We ran r2SCAN+rVV10 on glassy Se-Te-Ge (36 at.% Te and 24 at.% Ge, balance Se) (remark: a learned potential made the glass) and found that its density is 4.749 g/cm³, its Young's modulus is 15.617 GPa, its mean coordination is 2.513, its mean bond length is 2.512 Å and its formation energy is -0.074 eV/atom.
When TiGeO4 in I-4m2 (+1.2% biaxial strain in the (001) plane) is calculated with PET-OMAD-S+D3(BJ) (machine-learned potential), the energy relative to the unstrained cell is 2.751 meV/atom and the mean in-plane stress, positive in tension is 3.347 GPa.
When SnZn2Rh4Mn in P4/mmm is calculated with r2SCAN with spin–orbit coupling, the orbital moments (spins along c, Rh) is -0.006 μB.
When Fe3CuCs2F12 in P-1 is calculated with HSE06 hybrid DFT, the sizes of the largest moments within atomic spheres (Fe) is 4.10 μB, the sizes of the largest moments within atomic spheres (Cu) is 0.82 μB and the sizes of the largest moments within atomic spheres (F) is 0.12 μB.
We ran r2SCAN meta-GGA on BeO in P42/mnm (at 300 K) and found that its lattice thermal conductivity within one 100 nm grain (a) is 70 W/(m K), its lattice thermal conductivity within one 100 nm grain (b) is 70 W/(m K) and its lattice thermal conductivity within one 100 nm grain (c) is 130 W/(m K).
When CB electrons in α-RbN3 in I4/mcm is calculated with HSE06 with spin–orbit coupling, the Seebeck coefficient at 900 K (doping 1e+18 per cm³) is -704 μV/K, the Seebeck coefficient at 900 K (doping 1e+19 per cm³) is -507 μV/K, the Seebeck coefficient at 900 K (doping 1e+20 per cm³) is -314 μV/K and the Seebeck coefficient at 900 K (doping 1e+21 per cm³) is -156 μV/K.
When Cs3Al2H3F6 in R-3c is calculated with HSE06 hybrid DFT, the calculated band gap is 6.64 eV.
We ran r2SCAN+U on Co2Li6OF11 in P1 and found that its net moment is 0.05 μB per atom.
We ran GGA-PBEsol on the (11-1) face of Ni3FeGe4 in Pm and found that its surface energy is 1.71 J/m².
We ran GGA-PBEsol on a neutral Ni-on-Si antisite (9-fold site) in HfNi6Si4 in P-6m2 (33-atom cell, from the pure elements) and found that its defect formation energy is 3.15 eV.
We ran r2SCAN+rVV10 on TiSc2Te4 in C2/m and found that its electrons per atom (filled shells, Te 5p) is 4.6 and its band centre from the valence band top (filled shells, Te 5p) is -3.18 eV.
We ran SCAN on inverse perovskite AlSc3N and found that its energy of formation is -1.20 eV per atom.
We ran r2SCAN with HSE06 band edges on a Cu-site vacancy (V_Cu) in Cu2BaO2 in I41/amd (in the growth that favours it most) (remark: further charges may be stable) and found that its formation energy with Fermi level at valence band top (charge +1) is 2.33 eV, its formation energy with Fermi level at valence band top (charge 0) is 1.56 eV and its formation energy with Fermi level at valence band top (charge -1) is 2.08 eV.
We ran r2SCAN+rVV10 on RhSe in Cmcm and found that its states at the Fermi level is 0.88 per eV per atom.
When SnNpTlBr6 in P-31c is calculated with r2SCAN+U, the sizes of spin moments (with spin-orbit coupling, Np) is 3.65 μB and the net spin moment (with spin-orbit coupling) is 3.88 μB per formula unit.
When K2PtS2(011) (Immm) deposited on germanium(111) (Fd-3m) is calculated with r2SCAN+rVV10 with HSE06 band edges, the valence offset (film less substrate) is -1.78 eV and the conduction offset (film less substrate) is -0.0485 eV.